* IrRuMnTi in F-43m: DFT (r2SCAN) σ_abs/V for a small spherical nanoparticle in water at λ = 400–700 nm 7.7 μm²/μm³, σ_abs/V for a small spherical nanoparticle in water at λ = 700–1350 nm 3.2 μm²/μm³
* SrTiP2O8 in C2/c: DFT (r2SCAN) optical permittivity ε_opt 3.33, lattice contribution to the permittivity ε_latt 8.57, refraction index 1.82, birefringence 0.112, optical reflectivity at photon energies below E_g 0.085, electronic polarizability 16.3 Å³ per formula unit
* TcAgO4Br in C2/m: r2SCAN shifted to the HSE06 gap n_∞ 2.77, optical permittivity ε_opt 7.68, Δn(λ → ∞) 1.691, Δn(589 nm) 2.324, photon energy hν at the 1 per micron onset of direct absorption 1.57 eV, computed E_onset − E_g 0.14 eV
* RuC6O6B2F8 in I4/m: r2SCAN+rVV10 formation energy relative to the convex hull 47 meV/atom, E_coh per atom 5.67 eV atom⁻¹, crystal density 2.56 g/cm^3
* RuBiSe in P21/c, interstitial H: r2SCAN with HSE06 band edges (+1/0) defect level above the top of the valence band 0.94 eV, (+1/0) defect level below the bottom of the conduction band 0.01 eV
* Be2Y2SiO7 in P-421m: hybrid DFT (HSE06) computed VBM–CBM gap 7.0 eV
* AcRbS2 in R-3m: r2SCAN+rVV10 normalized first moment of the occupied S 3p projected density of states about the VBM -0.76 eV
* AlBiSr2O6 in P21/c: DFT (r2SCAN) C44 91.4 GPa, C55 96.1 GPa, C66 50.0 GPa, C15 2.1 GPa, C25 7.8 GPa, C35 -9.3 GPa
* Nb4Sr3O12 in Im-3: DFT (r2SCAN) EFG V_zz (Sr) -2.72 ×10²¹ V/m², EFG asymmetry parameter η at the Sr site 0.42, absolute value of eQV_zz/h at the strontium nucleus 20.1 MHz, position of the highest-frequency peak in the strontium NQR spectrum 3.30 MHz, EFG V_zz (Nb) 3.89 ×10²¹ V/m², EFG asymmetry parameter η at the Nb site 0.00
* MgAsS3 in C2/m: r2SCAN+rVV10 absolute value of eQV_zz/h at the arsenic nucleus 10.6 MHz, position of the highest-frequency peak in the arsenic NQR spectrum 5.46 MHz
* C13H8Cu2N2O5 in C2/c: r2SCAN+rVV10 mean Bader atomic volume of nitrogen 13.0 Å3, mean Bader atomic volume of hydrogen 6.3 Å3, mean Bader atomic volume of copper 12.5 Å3, mean Bader atomic volume of carbon 9.6 Å3, mean Bader atomic volume of oxygen 17.3 Å3
* Ba2SrHf2O7 in I4/mmm: DFT (r2SCAN) V/N 16 A^3/atom